Calculated properties

LiCe2OsO6 (P21/c, no. 14)
functional: DFT-HSE06
remark: another spin order may be lower
total magnetic moment per formula unit: 1.0 μ_B